{"formula": "KGdTe2", "sg": "#166", "xc": "DFT (PBEsol)", "remark": "other calculations of this phase find no net moment", "magnetic moment [μB/formula unit]": 7.0}
{"formula": "LiSc2Al5", "sg": "#139", "xc": "r2SCAN+rVV10", "magnetic moment [μB/formula unit]": 0.00}
{"formula": "NiZnAs", "sg": "F-43m", "xc": "r2SCAN meta-GGA", "magnetic moment [μB/formula unit]": 0.00}
{"formula": "tetragonal trinickel phosphide", "xc": "r2SCAN0", "magnetic moment [μB/formula unit]": 0.85}
{"formula": "Sn7Te8", "sg": "#123", "xc": "r2SCAN+rVV10", "magnetic moment [μB/formula unit]": 0.00}
{"formula": "NdMn2SnSi", "sg": "#107", "xc": "r2SCAN meta-GGA", "remark": "4f moments left out", "magnetic moment [μB/formula unit]": 0.00}
{"formula": "YCo(BO3)2", "sg": "#148", "xc": "DFT (PBE)", "magnetic moment [μB/formula unit]": 0.00}
{"formula": "Bi3CuGe6O18", "sg": "#1", "xc": "r2SCANh", "magnetic moment [μB/formula unit]": 0.00}
{"formula": "WVO4", "sg": "#65", "xc": "revTPSS", "magnetic moment [μB/formula unit]": 2.17}
{"formula": "rock-salt lanthanum monoselenide", "xc": "DFT (PBEsol)", "magnetic moment [μB/formula unit]": 0.00}
{"formula": "BaTiOF4", "sg": "#29", "xc": "r2SCAN meta-GGA", "magnetic moment [μB/formula unit]": 0.00}
{"formula": "sodium hydride (NaH)", "sg": "#225", "xc": "r2SCANh", "magnetic moment [μB/formula unit]": 0.00}
{"formula": "ZnSO4·H2O", "sg": "C2/c", "xc": "r2SCAN+rVV10", "magnetic moment [μB/formula unit]": 0.00}
{"formula": "Y3SbTe2", "sg": "C2/m", "xc": "DFT (PBEsol)", "magnetic moment [μB/formula unit]": 0.00}
{"formula": "CdCoF5", "sg": "#71", "xc": "vdW-DF-cx", "remark": "another spin order may be lower", "magnetic moment [μB/formula unit]": 3.52}
{"formula": "LiAu2Sn", "sg": "#194", "xc": "r2SCAN meta-GGA", "magnetic moment [μB/formula unit]": 0.00}
{"formula": "Na2Sn2Bi", "sg": "#65", "xc": "r2SCAN+rVV10", "magnetic moment [μB/formula unit]": 0.00}
{"formula": "strontium oxyorthosilicate (Sr3SiO5)", "sg": "#140", "xc": "r2SCAN+rVV10", "magnetic moment [μB/formula unit]": 0.00}
{"formula": "Nd2ThAs3", "sg": "Immm", "xc": "r2SCAN+rVV10", "remark": "4f moments left out", "magnetic moment [μB/formula unit]": 0.00}
{"formula": "Ba4Mg3Ga2", "sg": "C2/m", "xc": "r2SCAN meta-GGA", "magnetic moment [μB/formula unit]": 0.60}
{"formula": "RaCeCuS3", "sg": "#63", "xc": "r2SCAN+rVV10", "magnetic moment [μB/formula unit]": 0.00}
{"formula": "NiNb3F18", "sg": "#155", "xc": "r2SCAN+rVV10", "remark": "the magnetic order is undecided", "magnetic moment [μB/formula unit]": 3.00}
{"formula": "In3Sn", "sg": "Pm-3m", "xc": "r2SCAN+rVV10", "magnetic moment [μB/formula unit]": 0.00}
{"formula": "BaCo2F6", "sg": "P-31m", "xc": "DFT (PBEsol)", "magnetic moment [μB/formula unit]": 6.00}
{"formula": "V4Fe3CoPt2Ni6", "sg": "#5", "xc": "DFT (PBEsol)", "remark": "another spin order may be lower", "magnetic moment [μB/formula unit]": 12.33}
{"formula": "2H-MoS2", "sg": "P63/mmc", "xc": "vdW-DF-cx", "magnetic moment [μB/formula unit]": 0.00}
{"formula": "CoGaTaS5", "sg": "#1", "xc": "r2SCAN+rVV10", "magnetic moment [μB/formula unit]": 0.00}
{"formula": "(NH4)2Fe3(P2O7)2·2H2O", "sg": "#14", "xc": "r2SCAN+U+rVV10", "magnetic moment [μB/formula unit]": 0.00}
{"formula": "iron monoboride (FeB)", "sg": "#62", "xc": "r2SCAN meta-GGA", "magnetic moment [μB/formula unit]": 2.08}
{"formula": "Fe2TlSe2", "sg": "#139", "xc": "DFT (PBEsol)", "magnetic moment [μB/formula unit]": 5.57}
{"formula": "Co2H", "sg": "P-3m1", "xc": "r2SCAN meta-GGA", "magnetic moment [μB/formula unit]": 3.37}
{"formula": "Mn5O8", "sg": "#12", "xc": "r2SCAN+rVV10", "magnetic moment [μB/formula unit]": 0.00}